Calculated properties

formula & space group & case & theory & remark & result & observed \\
\hline
Si3Ge(112) [diamond structure (110)] with a ZnAl2O4(110) overlayer & - & - & r²SCAN+rVV10 & - & work of separation 1.70 J/m²; shortest distance across 1.73 Å; interface dipole -0.490 eV & - \\
monoclinic BaZn2(AsO4)2 & P2_1/c & Cr substituting for Zn, site 4e at 0.08 0.69 0.06 & r²SCAN with HSE06 band edges & further charges may be stable & transition level below conduction band (+3/+2) 5.12 eV; transition level above valence band (+2/+1) 2.01 eV; transition level below conduction band (+2/+1) 3.19 eV; transition level above valence band (+1/0) 3.54 eV; transition level below conduction band (+1/0) 1.66 eV & - \\
cubic FeCu4In & F-43m & - & PBEsol & not the ground state & lowest optical phonon at the zone centre (negative if imaginary) 59.54 cm⁻¹ & - \\
monoclinic PbZrO3 & Cm & - & r2SCAN & - & energy above hull 38 meV/atom; cohesive energy 6.11 eV/atom; density 7.89 g/cm³; formation energy with spin-orbit coupling -2.645 eV/atom & PbZrO3 (Pbam): density 8.3 g/cm³ \\
trigonal La3YS6 & P3m1 & -1% biaxial strain in the (11-20) plane & r²SCAN50 & - & computed band gap 5.47 eV & - \\
tetragonal Ag2Cu2O3 & I4_1/amd & - & r2SCAN & - & largest atomic moment 0.58 μB; magnetisation 0.00 T; lead of parallel spins over the best other order -43 meV per magnetic atom & - \\
baddeleyite-type HfO2 & - & Sc–Y defect pair (Sc(Hf)–Y(Hf)) & HSE06 & the host may rearrange around Sc_Hf–Y_Hf(+2); the host may rearrange around Sc_Hf(+1); the host may rearrange around Y_Hf(+1) & binding energy (positive if they attract) (Fermi level at the host's own trapped hole's level) 1.17 eV & - \\
zinc-blende AlP & F-43m & - & r2SCAN & - & electron density of states mass 0.77 m_e; effective density of conduction states at 300 K 1.7e+19 per cm³; distance to the next conduction band 0.91 eV; hole mass 0.60 m_e; hole density of states mass 2.4 m_e; effective density of valence states at 300 K 9.4e+19 per cm³ & - \\
CdGe7Te8 & R3m & - & r²SCAN+rVV10 & - & density 6.26 g/cm³; energy above competing phases 40 meV/atom; cohesive energy 3.20 eV/atom & - \\
tetragonal La2CoNiC & P4/mmm & - & r2SCAN & - & colour CIELAB (L*) 79; colour CIELAB (a*) 0.00; colour CIELAB (b*) 7; colour CIELAB (C*) 7 & - \\
YBaCuFeO5 & P4mm & - & PBEsol & not the ground state & magnetic moment 0.48 μB/atom & - \\
monoclinic OsRuP4 & P2/m & - & PBEsol & - & electron effective mass 0.78 m_e & - \\
monoclinic MnCr2Te6 & C2/m & - & r²SCAN+rVV10 & - & magnetisation 0.41 T; spin polarisation at Fermi level 24 % & - \\
orthorhombic MgCd3Te4 & Fmm2 & - & DD-RSH-CAM & - & computed band gap 2.09 eV & - \\
Mn2As & Pm & - & r2SCAN & - & elastic constant (C11) 143 GPa; elastic constant (C12) 47.8 GPa; elastic constant (C13) 47.5 GPa; elastic constant (C22) 132 GPa; elastic constant (C23) 38.7 GPa; elastic constant (C33) 134 GPa & - \\
monoclinic LiN3O4·2H2O & C2/c & - & r²SCAN+rVV10 & - & electron mass (at 3° from the normal to the bc plane) 8.7 m_e; electron mass (at 3° from c) 48 m_e & - \\